First-principles data

compound & space group & functional & density of states within about 0.2 eV of the Fermi level [states/eV per atom] \\
\hline
TiVCN & P4mm & HSEsol+SOC & 0.330 \\